Simulation summary

Zn3AsCl2I (space group Pm) | GGA-PBEsol (remark: doubtful) | static k value: 9.3
CH6O8P2Pu (space group P21/c) | r2SCAN+rVV10 | C-site Vzz: -0.34 ×10²¹ V/m² | EFG asymmetry (C): 0.27
monoclinic Pd4AuIn (space group C2/m, #12) | r²SCAN | elastic constant C44: 67.5 GPa | elastic constant C55: 42.5 GPa | elastic constant C66: 64.3 GPa | elastic constant C15: 19.6 GPa | elastic constant C25: -1.3 GPa | elastic constant C35: -9.7 GPa
tetragonal Cs2AgNbO4 (space group I-4, #82) | r²SCAN | me* in the ab plane: 0.65 m0 | electron m* (∥ c): 0.67 m0
triclinic ordered Hf0.25Zr0.75O2 (space group P1, #1) | r²SCAN | static k value: 24.7
Ni (001) on rutile-structured TiO2 (101) | r2SCAN+rVV10 (remark: this method failed a lab check: a work of adhesion's change between two substrates) | work of separation W_sep: 1.81 J/m2 | work of adhesion (capped at twice the metal surface energy): 1.81 J/m2 | θc: 112 degrees [experimental value: Ni on TiO2: work of adhesion 1.76 J/m² (liquid metal, sessile drop)]
Li2CaHfCl8 (space group P-1) | r2SCAN+rVV10 | electron m* (∥ c): 0.96 m0 | me* at 15° from the (010) plane normal: 2.9 m0 | effective mass of conduction electrons along a direction inclined 3° to the reciprocal lattice vector a*: 45 m0
Cu4NiAl5 (space group P4/mmm) | PET-OMat-S (machine-learned potential) | heat of formation: -0.28 eV/atom
rhombohedral In2S2Se (space group R-3m, #166) | PET-OMat-S+D3(BJ) (machine-learned potential) | lowest optical phonon frequency at Γ (imaginary shown as negative): -45.01 cm^-1
tetragonal Sr2GdCu2IrO8 (space group P4/mmm, #123) | r²SCAN | average volume per atom: 12.2 A^3/atom
orthorhombic Ni3Zn2Si (space group Cmmm, #65) | r²SCAN | density of states at the Fermi level: 0.45 per eV per atom
P6_3mc ZnO (11-20)/Cmcm InVO4 (011) stack | r2SCAN+rVV10 | work of separation W_sep: 0.964 J/m2 | shortest nearest-neighbour distance across the interface: 2.00 Å | potential step due to the interface dipole: -0.752 eV
MgMnSb (space group P4/nmm) | r²SCAN | magnetization M: 0.00 μ_B/atom
TiPtS3Se (space group Cm), neutral Ti vacancy, 36-atom cell, from the pure elements | PET-OMat-S (machine-learned potential) (remark: doubtful: it includes the strain energy of another functional's geometry) | formation enthalpy: 5.32 eV
orthorhombic CrPdAs (space group Pnma, #62) | r2SCAN + spin-orbit coupling | κ (magnetic hardness): 0.65 | theoretical maximum energy product: 123 kJ/m³ | spin-only magnetisation: 0.79 T
triclinic C15H13ClNO2PSe (space group P-1, #2) | r2SCAN+rVV10 | Se-site Vzz: 43.3 ×10²¹ V/m² | EFG asymmetry (Se): 0.20 | Cl-site Vzz: 35.3 ×10²¹ V/m² | EFG asymmetry (Cl): 0.02 | magnitude of CQ(Cl): 69.7 MHz | highest Cl NQR frequency: 34.9 MHz
half-Heusler HfIrSb, temperature: 300 | r²SCAN | c-axis phonon thermal conductivity κph at room temperature (Boltzmann transport equation, r²SCAN meta-GGA): 22.33 W/mK
CsHg2Br5 (space group P21/m) | r2SCAN+rVV10 | rms displacement of Cs along the a axis at 298 K: 0.231 Å | rms displacement of Cs along the b axis at 298 K: 0.179 Å | r.m.s. amplitude of thermal vibration of Cs along the c-axis at T = 298 K: 0.185 Å | rms displacement of Hg along the a axis at 298 K: 0.173 Å | rms displacement of Hg along the b axis at 298 K: 0.239 Å | r.m.s. amplitude of thermal vibration of Hg along the c-axis at T = 298 K: 0.228 Å
orthorhombic ordered Mg0.4Cd0.6S (space group Imm2, #44), -1% (100) biaxial strain | GGA-PBEsol | lowest optical phonon frequency at Γ (imaginary shown as negative): 41.80 cm^-1 | average ε∞: 5.300 | long-wavelength index of refraction (isotropic average): 2.302
rhombohedral RbBiS2 (space group R3m, #160) | r2SCAN shifted to the HSE06 gap + spin-orbit coupling | ordinary-ray index of refraction at a wavelength of 589 nm: 3.73 | nc(589 nm): 3.06
trigonal Y2Pt4PbGa (space group P-3m1, #164) | OFR2 | average volume per atom: 19.6 A^3/atom
monoclinic ordered In0.75Ga0.25As0.25P0.25Sb0.5 (space group Cm, #8), -1.5% (001) biaxial strain | r²SCAN | lowest optical phonon frequency at Γ (imaginary shown as negative): 36.30 cm^-1
orthorhombic CsGeF5 (space group Imma, #74) | r²SCAN | Cs-site Vzz: 2.58 ×10²¹ V/m² | EFG asymmetry (Cs): 0.30 | magnitude of CQ(Cs): 0.214 MHz | highest Cs NQR frequency: 0.045 MHz | Ge-site Vzz: 16.6 ×10²¹ V/m² | EFG asymmetry (Ge): 0.02
monoclinic ScZr5Ir6 (space group C2/m, #12) | r²SCAN | calculated band gap: 0.00 eV